Crystal & Space group & Case & Theory & Remark & Result \\
\hline
alluaudite NaMnFe$_2$(PO$_4$)$_3$ & - & - & r2SCAN+U and HSE06 & - & static ε$_r$ 10.0 \\
Sc$_{10}$Si$_3$As$_3$ & P$\bar{6}$2m & - & DFT (r2SCAN) & - & average volume per atom 19.5 Å³/atom \\
Y$_6$GeAs$_2$S$_3$ & C2/m & - & DFT (r2SCAN) & - & B$_0$ 84 GPa \\
KLaPuBr$_6$ & P$\bar{3}$1c & - & hybrid DFT (HSE06) & - & computed band gap 1.53 eV \\
In$_2$IrO$_6$ & P4$_2$/mnm & - & DFT (r2SCAN) & - & shear modulus G 62 GPa; modulus of elasticity in tension 168 GPa \\
anti-Th3P4-type Yb$_4$As$_3$ & - & (100) slab, terminated by a half layer of As, with 2 Yb beneath & r2SCAN+rVV10 & - & direction-averaged surface stress (tensile positive) 0.5 N/m \\
BaAg2SeTe & P3m1 & - & hybrid DFT (HSE06) & - & average volume per atom 29.2 Å³/atom \\
Er$_7$Au$_2$Te$_2$ & C2/m & - & DFT (r2SCAN) & 4f levels left out & N(E$_F$) including spin-orbit coupling 0.58 per eV per atom \\
K$_3$LiOs$_2$O$_9$ & P6$_3$/mmc & - & DFT (r2SCAN) & - & total magnetic moment per atom 0.13 Bohr magnetons per atom \\
Sb(N$_3$)Cl$_4$ & P2$_1$/c & (11$\bar{1}$) slab & r2SCAN+rVV10 & - & surface formation energy 0.10 J/m² \\
La$_2$Rh$_3$Ga & R$\bar{3}$m & - & DFT (r2SCAN) & - & reflectance dip wavelength 490 nm; reflectance at the dip 50 % \\
ZrTaW$_2$C$_4$ & P2$_1$/m & - & HLE17 & - & computed band gap 0.00 eV \\
HfZrCGe & P$\bar{6}$m2 & neutral carbon vacancy, 32-atom cell, from the pure elements & optB88-vdW & doubtful: it includes the strain energy of another functional's geometry & formation enthalpy 3.50 eV \\
YScAg4 & C2/m & - & DFT (r2SCAN) & - & elastic constant C$_{46}$ -13.0 GPa \\
TiMo$_2$Si$_2$C$_5$ & R3m & +2% biaxial strain in the (0001) plane, other dimensions held & DFT (PBEsol) & - & N(E) within ~0.2 eV of E$_F$ 0.421 states/eV per atom; ΔE vs. the undeformed cell 13.32 meV per atom; mean in-plane stress (negative in compression) 8.781 GPa \\
Cs3AuGe4 & Pmmn & -1.5% uniaxial strain along [010] & DFT (r2SCAN) & - & ΔE vs. the undeformed cell 0.687 meV per atom; σ$_{uniaxial}$ (tensile > 0) -0.318 GPa \\
BaCa$_2$Bi$_2$ & P$\bar{3}$m1 & at 300 K & r2SCAN+rVV10 & - & 50% thermal conductivity accumulation frequency 39 cm-1; 90% thermal conductivity accumulation frequency 64 cm-1 \\
SmZnSb$_2$ & C222$_1$ & - & DFT (r2SCAN) & - & average volume per atom 26.1 Å³/atom \\
MnInAsO$_6$ & P312 & - & r2SCAN+U & - & shear modulus G 98 GPa; modulus of elasticity in tension 251 GPa \\
Ba$_4$ZrN$_4$ & P$\bar{1}$ & - & DFT (r2SCAN) & - & DOS effective mass m$_d$* of the conduction band 1.3 m_e; effective density of states in the conduction band at 300 K 3.5e+19 cm⁻³; ΔE to next CB 0.30 eV; effective hole mass 1.4 m_e; valence band DOS mass 1.5 m_e; N$_v$ at 300 K 4.5e+19 cm⁻³ \\
Zn(O$_2$)F$_2$ & P2/c & - & r2SCAN+rVV10 & - & B$_0$ 26 GPa \\
Zr$_2$Zn & I4/mmm & - & DFT (r2SCAN) & - & average Bader volume of Zr 19.1 Å^3; average Bader volume of Zn 21.6 Å^3 \\
interface between PdSi and Si(100), with segregated Ga & - & - & r2SCAN with HSE06 band edges & this method failed its lab check & φ$_{Bn}$ 0.65 eV; φ$_{Bp}$ 0.47 eV \\
PbAu$_3$O$_6$ & C2/m & - & DFT (r2SCAN) & - & shear modulus G 30 GPa; modulus of elasticity in tension 81 GPa \\